First-principles data

We ran r²SCAN with the gap of G0W0 from r²SCAN, with independent particles on TaRuSb [No. 216] (gap: G0W0, wavelength: 365, period: 100, width: 30, height: 150) and found that its film's refractive index n at 365 nm is 3.50 and its film's extinction coefficient k at 365 nm is 2.88.